First-principles data

| crystal | case | method | remark | result |
|---|---|---|---|---|
| amorphous In2O3 | S on O's site | DFT-HSE06 | this method missed its lab check; a learned potential made the glass; only 2 of 6 sites gave a value | standard deviation over sites of the vertical level above valence band (charge 0 to +1) 0.12 eV |
| La2Si2O7 glass | sulfur on the oxygen site | DFT-HSE06 | this method missed its lab check; a learned potential made the glass; often inside a band | standard deviation over sites of the vertical level above valence band (charge +1 to +2) 0.11 eV; standard deviation over sites of the vertical level above valence band (charge 0 to +1) 0.18 eV |
| amorphous Hf2Si2O5N2 | Pb on Hf's site | DFT-HSE06 | this method missed its lab check in oxides; a learned potential made the glass; only 3 of 6 sites gave a value | standard deviation over sites of the vertical level above valence band (charge -2 to -1) 0.36 eV |
| Al2O3 glass | electrons trapped by the film itself | DFT-HSE06 | this method missed its lab check; a learned potential made the glass | standard deviation over sites of the vertical level above valence band (charge -1 to 0) 0.42 eV; standard deviation over sites of the vertical level above valence band (charge -2 to -1) 0.30 eV |